crystal, space group, case, method, result, experiment
Cs4GaAlBi4, P21/m, element: Cs, "r2SCAN, harmonic", "ratio of the frequencies just above and just below the lowest phonon gap in r2SCAN (1 for a gapless spectrum) 1.13; r2SCAN zero-point vibrational energy 15.4 meV per atom; lattice vibrational entropy (r2SCAN, T = 298 K) 557 J/(mol K); average vibrational frequency of Cs (r2SCAN) 46 1/cm; r²SCAN average force constant of cesium 19 N/m; one-dimensional root-mean-square displacement of cesium at 0 K from r2SCAN 0.0564 Å", -
cubic TaO (tantalum oxide), Pm3̄m, -, "r2SCAN, harmonic", "ratio of the frequencies just above and just below the lowest phonon gap in r2SCAN (1 for a gapless spectrum) 1.26; r2SCAN zero-point vibrational energy 57.2 meV per atom; lattice vibrational entropy (r2SCAN, T = 298 K) 46.4 J/(mol K)", -
hexagonal Ti₂CSb, P6₃/mmc, -, "r2SCAN, harmonic", "ratio of the frequencies just above and just below the lowest phonon gap in r2SCAN (1 for a gapless spectrum) 1.59; r2SCAN zero-point vibrational energy 53.5 meV per atom; lattice vibrational entropy (r2SCAN, T = 298 K) 94.0 J/(mol K)", -
cubic intermetallic WMo, Fd3̄m, -, "r2SCAN, harmonic", "ratio of the frequencies just above and just below the lowest phonon gap in r2SCAN (1 for a gapless spectrum) 1; r2SCAN zero-point vibrational energy 33.9 meV per atom; lattice vibrational entropy (r2SCAN, T = 298 K) 60.0 J/(mol K)", -
hexagonal intermetallic Zr₂Sn, P6₃/mmc, -, "r2SCAN, harmonic", "ratio of the frequencies just above and just below the lowest phonon gap in r2SCAN (1 for a gapless spectrum) 1; r2SCAN zero-point vibrational energy 27.2 meV per atom; lattice vibrational entropy (r2SCAN, T = 298 K) 106.8 J/(mol K)", -
Ca5Sm2Rh, R-3m, -, "r2SCAN+rVV10, harmonic", "ratio of the frequencies just above and just below the lowest phonon gap in r2SCAN (1 for a gapless spectrum) 1; r2SCAN zero-point vibrational energy 19.8 meV per atom; lattice vibrational entropy (r2SCAN, T = 298 K) 351.2 J/(mol K)", -
ScSbSe3, R3m, -, "r2SCAN+rVV10, harmonic", "ratio of the frequencies just above and just below the lowest phonon gap in r2SCAN (1 for a gapless spectrum) 1; r2SCAN zero-point vibrational energy 25.8 meV per atom; lattice vibrational entropy (r2SCAN, T = 298 K) 191.0 J/(mol K)", -
Cu4Zn3Al, Im-3m, -, "r2SCAN, harmonic", "ratio of the frequencies just above and just below the lowest phonon gap in r2SCAN (1 for a gapless spectrum) 1.23; r2SCAN zero-point vibrational energy 30.3 meV per atom; lattice vibrational entropy (r2SCAN, T = 298 K) 275.2 J/(mol K)", -
orthorhombic Li₂BeCl₄ (lithium beryllium chloride), Pnma, -, "r2SCAN, harmonic", "ratio of the frequencies just above and just below the lowest phonon gap in r2SCAN (1 for a gapless spectrum) 1.34; r2SCAN zero-point vibrational energy 43.6 meV per atom; lattice vibrational entropy (r2SCAN, T = 298 K) 196.7 J/(mol K)", -
V5MoGe2, P-4m2, -, "r2SCAN, harmonic", "ratio of the frequencies just above and just below the lowest phonon gap in r2SCAN (1 for a gapless spectrum) 1; r2SCAN zero-point vibrational energy 39.3 meV per atom; lattice vibrational entropy (r2SCAN, T = 298 K) 212.8 J/(mol K)", -
rhombohedral NaTaO₃ (sodium tantalum oxide), R3c, -, "r2SCAN, harmonic", "ratio of the frequencies just above and just below the lowest phonon gap in r2SCAN (1 for a gapless spectrum) 1.17; r2SCAN zero-point vibrational energy 60.8 meV per atom; lattice vibrational entropy (r2SCAN, T = 298 K) 110.5 J/(mol K)", -
orthorhombic TiTa₂B₄ (titanium tantalum boride), Immm, -, "r2SCAN, harmonic", "ratio of the frequencies just above and just below the lowest phonon gap in r2SCAN (1 for a gapless spectrum) 1.05; r2SCAN zero-point vibrational energy 83.5 meV per atom; lattice vibrational entropy (r2SCAN, T = 298 K) 102.2 J/(mol K)", -
hexagonal ZrN (zirconium nitride), P6₃/mmc, -, "r2SCAN, harmonic", "ratio of the frequencies just above and just below the lowest phonon gap in r2SCAN (1 for a gapless spectrum) 1.29; r2SCAN zero-point vibrational energy 65.3 meV per atom; lattice vibrational entropy (r2SCAN, T = 298 K) 35.4 J/(mol K)", "ZrN (cubic, Fm-3m): standard entropy = 38.9 J/(mol K) (298 K)"
cubic V₃Ni₂SiO, Fd3̄m, -, "r2SCAN, harmonic", "ratio of the frequencies just above and just below the lowest phonon gap in r2SCAN (1 for a gapless spectrum) 1.04; r2SCAN zero-point vibrational energy 52.6 meV per atom; lattice vibrational entropy (r2SCAN, T = 298 K) 149.1 J/(mol K); volumetric heat capacity at 298 K in the harmonic approximation (r2SCAN) 3.2 MJ/(m³·K)", -
monoclinic Ni₃PdGe₄ (nickel palladium germanide), P2₁/m, -, "r2SCAN, harmonic", "ratio of the frequencies just above and just below the lowest phonon gap in r2SCAN (1 for a gapless spectrum) 1; r2SCAN zero-point vibrational energy 32.2 meV per atom; lattice vibrational entropy (r2SCAN, T = 298 K) 255.2 J/(mol K)", -
rhombohedral SrGe(BO₃)₂, R3̄, -, "r2SCAN, harmonic", "ratio of the frequencies just above and just below the lowest phonon gap in r2SCAN (1 for a gapless spectrum) 1.09; r2SCAN zero-point vibrational energy 100.4 meV per atom; lattice vibrational entropy (r2SCAN, T = 298 K) 147 J/(mol K)", -
orthorhombic InAlO₃ (indium aluminum oxide), Pnma, -, "r2SCAN, harmonic", "ratio of the frequencies just above and just below the lowest phonon gap in r2SCAN (1 for a gapless spectrum) 1; r2SCAN zero-point vibrational energy 74.8 meV per atom; lattice vibrational entropy (r2SCAN, T = 298 K) 80.0 J/(mol K); volumetric heat capacity at 298 K in the harmonic approximation (r2SCAN) 3.06 MJ/(m³·K)", -
tetragonal RbRh₂Sb₂ (rubidium rhodium antimonide), I4/mmm, -, "r2SCAN+rVV10, harmonic", "ratio of the frequencies just above and just below the lowest phonon gap in r2SCAN (1 for a gapless spectrum) 1; r2SCAN zero-point vibrational energy 25.7 meV per atom; lattice vibrational entropy (r2SCAN, T = 298 K) 197.0 J/(mol K)", -
Cu8Ge3, P21/m, -, "r2SCAN+rVV10, harmonic", "ratio of the frequencies just above and just below the lowest phonon gap in r2SCAN (1 for a gapless spectrum) 1; r2SCAN zero-point vibrational energy 27.3 meV per atom; lattice vibrational entropy (r2SCAN, T = 298 K) 392 J/(mol K)", -
orthorhombic intermetallic Ca₃Ga₄, Immm, -, "r2SCAN, harmonic", "ratio of the frequencies just above and just below the lowest phonon gap in r2SCAN (1 for a gapless spectrum) 1; r2SCAN zero-point vibrational energy 25.5 meV per atom; lattice vibrational entropy (r2SCAN, T = 298 K) 262.5 J/(mol K)", -
trigonal LaTiSbO₆, P312, -, "r2SCAN, harmonic", "ratio of the frequencies just above and just below the lowest phonon gap in r2SCAN (1 for a gapless spectrum) 1.04; r2SCAN zero-point vibrational energy 67.4 meV per atom; lattice vibrational entropy (r2SCAN, T = 298 K) 177.3 J/(mol K)", -
monoclinic Hf₈C₂O, C2/m, -, "r2SCAN, harmonic", "ratio of the frequencies just above and just below the lowest phonon gap in r2SCAN (1 for a gapless spectrum) 1.91; r2SCAN zero-point vibrational energy 43.3 meV per atom; lattice vibrational entropy (r2SCAN, T = 298 K) 339 J/(mol K)", -
cassiterite (SnO₂), -, -, "r2SCAN, harmonic", "ratio of the frequencies just above and just below the lowest phonon gap in r2SCAN (1 for a gapless spectrum) 1.2; r2SCAN zero-point vibrational energy 71.6 meV per atom; lattice vibrational entropy (r2SCAN, T = 298 K) 52.8 J/(mol K)", standard entropy = 49.04 J/(mol K) (298.15 K)
tetragonal W₂Si (tungsten silicide), I4/mcm, -, "r2SCAN, harmonic", "ratio of the frequencies just above and just below the lowest phonon gap in r2SCAN (1 for a gapless spectrum) 1.7; r2SCAN zero-point vibrational energy 42.9 meV per atom; lattice vibrational entropy (r2SCAN, T = 298 K) 85.5 J/(mol K)", -
rhombohedral AlAsO₃, R3̄, -, "r2SCAN+D4, harmonic", "ratio of the frequencies just above and just below the lowest phonon gap in r2SCAN (1 for a gapless spectrum) 1.05; r2SCAN zero-point vibrational energy 81.6 meV per atom; lattice vibrational entropy (r2SCAN, T = 298 K) 72.5 J/(mol K)", -
trigonal K₃Fe₂Co₁₀As₃₆ (potassium iron cobalt arsenide), P3̄, -, "r2SCAN, harmonic", "ratio of the frequencies just above and just below the lowest phonon gap in r2SCAN (1 for a gapless spectrum) 1; r2SCAN zero-point vibrational energy 38.5 meV per atom; lattice vibrational entropy (r2SCAN, T = 298 K) 1397 J/(mol K)", -
monoclinic K₃LiIrO₄ (potassium lithium iridium oxide), C2/c, -, "harmonic phonons (r2SCAN, with PBEsol+U's Born charges)", "ratio of the frequencies just above and just below the lowest phonon gap in r2SCAN (1 for a gapless spectrum) 1.15; r2SCAN zero-point vibrational energy 53.0 meV per atom; lattice vibrational entropy (r2SCAN, T = 298 K) 241.2 J/(mol K); harmonic vibrational heat capacity at 298 K calculated with r2SCAN 184.5 J/(mol K)", -
Sc3HfIr4, P4/mmm, -, "r2SCAN, harmonic", "ratio of the frequencies just above and just below the lowest phonon gap in r2SCAN (1 for a gapless spectrum) 1; r2SCAN zero-point vibrational energy 29.6 meV per atom; lattice vibrational entropy (r2SCAN, T = 298 K) 279.2 J/(mol K)", -
orthorhombic ScC (scandium carbide), Pmmn, -, "r2SCAN, harmonic", "ratio of the frequencies just above and just below the lowest phonon gap in r2SCAN (1 for a gapless spectrum) 1.4; r2SCAN zero-point vibrational energy 70.2 meV per atom; lattice vibrational entropy (r2SCAN, T = 298 K) 32.6 J/(mol K)", -
monoclinic SnGeS₃, P2₁/m, -, "r2SCAN+rVV10, harmonic", "ratio of the frequencies just above and just below the lowest phonon gap in r2SCAN (1 for a gapless spectrum) 1.09; r2SCAN zero-point vibrational energy 37.5 meV per atom; lattice vibrational entropy (r2SCAN, T = 298 K) 161.5 J/(mol K)", -
cubic intermetallic Tb₄PdGa₁₂, Im3̄m, -, "r2SCAN, harmonic", "ratio of the frequencies just above and just below the lowest phonon gap in r2SCAN (1 for a gapless spectrum) 1; r2SCAN zero-point vibrational energy 24.7 meV per atom; lattice vibrational entropy (r2SCAN, T = 298 K) 648 J/(mol K)", -
hexagonal Nb₂PSe₂, P6₃/mmc, -, "r2SCAN+rVV10, harmonic", "ratio of the frequencies just above and just below the lowest phonon gap in r2SCAN (1 for a gapless spectrum) 1.12; r2SCAN zero-point vibrational energy 38.7 meV per atom; lattice vibrational entropy (r2SCAN, T = 298 K) 141.5 J/(mol K)", -